Compound	Symmetry	System	measured	Method	Remark	Result
ordered Hg0.4Cd0.6S0.8Se0.2	R3m	lattice parameters set to Hg2Zn3S4Se values	-	HSE06	-	computed minimum vertical band gap 0.955 eV
HgLiRbS2	I-4m2	-	-	r2SCAN+rVV10	-	hole effective mass in the ab plane 2.1 m_e; mh* along c 0.37 m_e
C4H6O3	P21/c	-	-	r2SCAN+rVV10	-	convex hull distance ΔE_hull 209 meV per atom; cohesive energy 4.64 eV atom⁻¹; theoretical density 1.63 g/cm^3
CsAg2VSe4	Ama2	-	-	r2SCAN+rVV10	-	E_f -0.72 eV atom⁻¹
InO2Ta	P63/mmc	-	-	r2SCAN+rVV10	-	theoretical density 10.08 g/cm^3; formation energy with respect to competing phases 122 meV per atom; cohesive energy 6.25 eV atom⁻¹; density of states at the Fermi energy 0.29 per eV per atom
non-crystalline Ti0.73Ta0.14Zn0.13O1.94	-	-	-	r2SCAN+rVV10	a learned potential made the glass	Cahill-Watson-Pohl minimum thermal conductivity at room temperature 1.1 W m⁻¹ K⁻¹; Cahill–Pohl κ_min(T → ∞) 1.3 W m⁻¹ K⁻¹; longitudinal sound velocity 5.89 km/s; transverse sound velocity 3.09 km/s
Al4IrPdSr2	Amm2	-	-	r²SCAN	-	g(EF) 0.45 per eV per atom
P-62m Yb3Si5(10-10) on Fm-3m KBr(100)	-	-	-	r2SCAN+rVV10 with HSE06 band edges	this method failed a lab check: a barrier's change between two metals on one substrate	φBn 1.04 eV; φBp 4.48 eV
calciborite (B2CaO4)	Pccn	-	density = 2.89 g/cm³ (calciborite, calculated from X-ray cell)	r²SCAN	-	convex hull distance ΔE_hull 0.0 meV per atom; cohesive energy 6.62 eV atom⁻¹; theoretical density 2.88 g/cm^3
Bi6GeTe10	R-3m	Te vacancy, site 6c at 0 0 0.18	-	r2SCAN+rVV10 with HSE06 band edges	further charges may be stable	zero-phonon line for electron capture in charge state +2 0.52 eV; relaxation energy for electron capture in charge state +2 0.17 eV; mean energy of the phonons coupled to electron capture by a center of charge +2 11 meV; lower limit on the Huang–Rhys factor for electron capture by a center of charge +2 15.9; classical electron capture barrier for charge state +2 0.18 eV; emission maximum assuming radiative electron capture by a center of charge +2 0.35 eV
MgO8S2Tl	R-3	-	-	r²SCAN	-	O 2p orbital occupancy per atom 4.9; DOS-weighted average of E − E_VBM over occupied O 2p states -3.01 eV
AlCuRu2	I4/mmm	lattice parameters set to Pt2CuAl values	-	r²SCAN	-	lowest Γ-point phonon frequency excluding acoustic modes (imaginary reported as negative) 106.1 cm^-1